Crystal; Space group; Method; Result
Mg2HgZn2Se5; I-4m2; r2SCAN+rVV10; "rms displacement of Mg along c at 298 K 0.120 angstrom; rms displacement of Mg perpendicular to c at 298 K 0.121 angstrom; rms displacement of Hg along c at 298 K 0.164 angstrom; rms displacement of Hg perpendicular to c at 298 K 0.180 angstrom; rms displacement of Zn along c at 298 K 0.126 angstrom; rms displacement of Zn perpendicular to c at 298 K 0.125 angstrom"
SrMg5Bi4; P-3m1; r2SCAN+rVV10; "rms displacement of Sr along c at 298 K 0.113 angstrom; rms displacement of Sr perpendicular to c at 298 K 0.118 angstrom; rms displacement of Mg along c at 298 K 0.134 angstrom; rms displacement of Mg perpendicular to c at 298 K 0.137 angstrom; rms displacement of Bi along c at 298 K 0.110 angstrom; rms displacement of Bi perpendicular to c at 298 K 0.118 angstrom"
Cs2AsOF5; I4mm; r²SCAN; "rms displacement of Cs along c at 298 K 0.170 angstrom; rms displacement of Cs perpendicular to c at 298 K 0.160 angstrom; rms displacement of As along c at 298 K 0.148 angstrom; rms displacement of As perpendicular to c at 298 K 0.144 angstrom; rms displacement of O along c at 298 K 0.150 angstrom; rms displacement of O perpendicular to c at 298 K 0.179 angstrom"
CuZn(SO4)2; P21/c; r²SCAN; "RMS atomic displacement (Cu, a axis, 298 K) 0.111 angstrom; b-axis RMS displacement of Cu at 298 K 0.090 angstrom; rms displacement of Cu along c at 298 K 0.077 angstrom; RMS atomic displacement (Zn, a axis, 298 K) 0.090 angstrom; b-axis RMS displacement of Zn at 298 K 0.096 angstrom; rms displacement of Zn along c at 298 K 0.090 angstrom"
Mn3GeC; I4/mcm; r²SCAN; "rms displacement of Mn along c at 298 K 0.066 angstrom; rms displacement of Mn perpendicular to c at 298 K 0.067 angstrom; rms displacement of Ge along c at 298 K 0.065 angstrom; rms displacement of Ge perpendicular to c at 298 K 0.076 angstrom; rms displacement of C along c at 298 K 0.073 angstrom; rms displacement of C perpendicular to c at 298 K 0.067 angstrom"
BiAl2S4; P4/nnc; r²SCAN; "rms displacement of Bi along c at 298 K 0.103 angstrom; rms displacement of Bi perpendicular to c at 298 K 0.114 angstrom; rms displacement of Al along c at 298 K 0.084 angstrom; rms displacement of Al perpendicular to c at 298 K 0.116 angstrom; rms displacement of S along c at 298 K 0.099 angstrom; rms displacement of S perpendicular to c at 298 K 0.113 angstrom"
Ba2Ho(BO3)2Cl; P21/m; r²SCAN; "RMS atomic displacement (B, a axis, 298 K) 0.078 angstrom; b-axis RMS displacement of B at 298 K 0.082 angstrom; rms displacement of B along c at 298 K 0.087 angstrom; RMS atomic displacement (O, a axis, 298 K) 0.095 angstrom; b-axis RMS displacement of O at 298 K 0.095 angstrom; rms displacement of O along c at 298 K 0.114 angstrom"
KCuGaF6; P21/c; r²SCAN; "RMS atomic displacement (Ga, a axis, 298 K) 0.081 angstrom; b-axis RMS displacement of Ga at 298 K 0.088 angstrom; rms displacement of Ga along c at 298 K 0.092 angstrom; RMS atomic displacement (F, a axis, 298 K) 0.125 angstrom; b-axis RMS displacement of F at 298 K 0.127 angstrom; rms displacement of F along c at 298 K 0.121 angstrom"
Sr3Pd2O6; C2/c; r²SCAN; "RMS atomic displacement (O, a axis, 298 K) 0.081 angstrom; b-axis RMS displacement of O at 298 K 0.091 angstrom; rms displacement of O along c at 298 K 0.078 angstrom"